r2SCAN gives GaTaP₂O₁₂S (space group No. 9) an orientationally averaged clamped-ion permittivity of 2.89. r2SCAN gives CuGaTeS (space group I212121) an orientationally averaged clamped-ion permittivity of 9.77. r²SCAN+rVV10 and r²SCAN gives In7AlSb8 (space group F-43m) an orientationally averaged clamped-ion permittivity of 14.40. r²SCAN+rVV10 and r²SCAN gives SnAg₂Se₂S (space group No. 36) an orientationally averaged clamped-ion permittivity of 9.41.